rhombohedral BaTiO3 (biaxial ε_∥ = +2.4%, (0001) plane) was studied in HSE06+BSE, where its binding energy of the lowest zero-momentum exciton equals 0.754 eV, its E_opt (first bright exciton) equals 3.853 eV and its BSE refractive index at 589 nm equals 2.340. In experiments on unstrained BaTiO3 (perovskite), the refractive index is 2.4 (single crystal, n0).